When Ag2Al [Cmc2_1] is calculated with r2SCAN meta-GGA (remark: without LO-TO splitting), the maximum zone-center phonon frequency (no LO-TO splitting) is 266 cm⁻¹. When VPd6Bi [P4/mmm] is calculated with r2SCAN meta-GGA, the abs(C_Q) for Bi is 50.2 MHz and the highest NQR transition frequency for Bi is 8.37 MHz. We ran r²SCAN+rVV10 shifted to the HSE06 gap on SrB2Se6 [Cmc2_1] and found that its refractive index along the a axis at 589 nm is 2.73, its refractive index for 589 nm light polarised parallel to the b-axis is 2.44 and its n_c(589 nm) is 2.51. We ran HSE06 hybrid DFT on holes in the valence band of SmMgTl [P-62m] and found that its Seebeck coefficient S at T = 600 K and doping concentration 1e+18 cm⁻³ is -23 uV/K, its Seebeck coefficient S at T = 600 K and doping concentration 1e+19 cm⁻³ is -22 uV/K, its Seebeck coefficient S at T = 600 K and doping concentration 1e+20 cm⁻³ is -18 uV/K and its Seebeck coefficient S at T = 600 K and doping concentration 1e+21 cm⁻³ is 48 uV/K. When Fe2Co3Si [Cmmm] is calculated with r2SCAN meta-GGA, the elastic tensor component C44 is 153 GPa, the elastic tensor component C55 is 152 GPa and the elastic tensor component C66 is 81.0 GPa. We ran r²SCAN with spin–orbit coupling on C24H16Mo3N4O9 [C2] and found that its hole-band spin splitting is 0.00 meV, its SOC-induced conduction-band spin splitting is 41 meV and its spin-splitting strength α in the conduction band is 0.19 eV Å. We ran r²SCAN with HSE06 band edges on F on S's site in Cu2CdSiSe3S [Cm] and found that its (+/−) charge transition level above the VBM is 1.52 eV and its (+/−) charge transition level below the CBM is 0.15 eV. When V(Se) in CuMg2AlSe4 [I-42m] is calculated with HSE06 hybrid DFT, the (2+/0) charge transition level above the VBM is 1.05 eV, the (2+/0) charge transition level below the CBM is 1.67 eV, the acceptor ionization energy (0/−) is 2.57 eV and the (0/−) charge transition level below the CBM is 0.15 eV. We ran HSE06 hybrid DFT on Nb2Ge3 [I4/mmm] and found that its N(E) within ~0.2 eV of E_F is 0.381 states/eV per atom. We ran r2SCAN meta-GGA on GdNiAl4Ge2 [R-3m] and found that its fractional change in magnetic moment per fractional change in volume is 0.03 and its bulk modulus is 93.6 GPa. When BaPd3Ga2 [P6/mmm] is calculated with r2SCAN meta-GGA (remark: metallic, and in good metals electrons carry most of the heat), the electronic contribution to the thermal conductivity (WF law, PBEsol, 300 K) is 43 W/m·K, the bulk-to-shear modulus ratio is 2.35, the speed of sound (longitudinal) is 4.31 km/s, the shear wave velocity is 2.25 km/s, the Debye sound velocity v_D is 2.51 km/s, the characteristic Debye temperature Θ is 279 K and the minimum lattice thermal conductivity κ_min is 0.68 W/m·K. We ran r2SCAN meta-GGA on a (101) slab of AgPtGaO4 [Imma] (terminated by a half layer of Ga, with Ag beneath) and found that its displacement of surface gallium atoms away from the middle of the slab is -0.08 angstrom. We ran r2SCAN meta-GGA on Nb4NiC2 [Cmcm] and found that its zz component of the Ni electric-field-gradient tensor in its principal axis system is -5.07 ×10²¹ V/m², its η of the EFG at Ni is 0.58, its abs(C_Q) for Ni is 19.8 MHz, its highest NQR transition frequency for Ni is 10.5 MHz, its zz component of the C electric-field-gradient tensor in its principal axis system is -0.39 ×10²¹ V/m² and its η of the EFG at C is 0.01. We ran r2SCAN meta-GGA on Y3NbN4 [Cmmm] and found that its free-carrier plasma frequency is 4.60 eV, its Fermi velocity v_F (rms) is 6.70 ×10⁵ m/s, its interconnect figure of merit ρλ is 16.4 ×10⁻¹⁶ Ω m², its lowest plasma frequency ω_p is 4.23 eV, its max. plasma freq. is 4.93 eV and its ρ × λ (best axis) is 14.7 ×10⁻¹⁶ Ω m². When ZrNiGe [Pnma] is calculated with HSE06 with spin–orbit coupling, the undoped thermopower at 300 K with ∇T along a is 20 uV/K, the undoped thermopower at 600 K with ∇T along a is 21 uV/K, the undoped thermopower at 900 K with ∇T along a is -3 uV/K, the Seebeck coefficient along b at zero doping and T = 300 K is -19 uV/K, the Seebeck coefficient along b at zero doping and T = 600 K is -20 uV/K and the Seebeck coefficient along b at zero doping and T = 900 K is -12 uV/K. We ran r2SCAN meta-GGA on Sc5GeSe5 [C2/m] and found that its width of the hyperbolic frequency range is 0.00 eV and its mean ε2 over 800–2500 nm (interband only, no Drude term) is 3.6. When Sc6MnAs2 [P-62m] is calculated with r2SCAN meta-GGA, the nearest-neighbour Sc–Mn distance is 2.70 angstrom and the nearest-neighbour Sc–As distance is 2.80 angstrom. We ran r2SCAN meta-GGA on BaSi(AsO4)2 [C2/m] and found that its average Bader charge of Ba is 1.70 e, its average Bader charge of Si is 3.36 e, its average Bader charge of As is 2.87 e and its average Bader charge of O is -1.35 e. We ran r2SCAN meta-GGA on BaCu2(AsO4)2 [P2_1/c] and found that its enthalpy of formation is -1.6 eV atom⁻¹. We ran r²SCAN with HSE06 band edges on N(O) in Y3ScO6 [R-3] (Wyckoff position 18f (0.03, 0.21, 0.4)) and found that its number of unpaired spins in charge state +3 is 0.00, its number of unpaired spins in charge state +2 is 1, its number of unpaired spins in charge state +1 is 0.00, its number of unpaired spins in charge state 0 is 1 and its number of unpaired spins in charge state -1 is 0.00. When HfSiC2 [P6_3mc] is calculated with PET-OMAD-S (machine-learned potential), the B_0 is 168 GPa. When BaEu2ZnO5 [Pnma] is calculated with r2SCAN meta-GGA, the energy above hull (E_hull) is 1 meV/atom, the E_coh is 5.21 eV atom⁻¹ and the theoretical density is 7.48 g cm⁻³. We ran r²SCAN+rVV10 on ordered Cs0.25Rb0.75I [Cmmm] and found that its Cs 5p orbital occupancy per atom is 6.0, its mean energy of the filled cesium 5p states measured from the valence band edge is -6.79 eV, its Rb 4p orbital occupancy per atom is 6.0, its mean energy of the filled rubidium 4p states measured from the valence band edge is -9.41 eV, its I 5p orbital occupancy per atom is 5.8 and its mean energy of the filled iodine 5p states measured from the valence band edge is -0.42 eV. When amorphous Al53B26Na12Si9 oxide is calculated with r²SCAN+rVV10 (remark: a learned potential made the glass), the constant-volume specific heat (harmonic approximation, 100 K) is 0.297 J/g·K, the constant-volume specific heat (harmonic approximation, 150 K) is 0.465 J/g·K, the constant-volume specific heat (harmonic approximation, 200 K) is 0.608 J/g·K, the constant-volume specific heat (harmonic approximation, 250 K) is 0.727 J/g·K, the constant-volume specific heat (harmonic approximation, 300 K) is 0.825 J/g·K and the constant-volume specific heat (harmonic approximation, 400 K) is 0.970 J/g·K.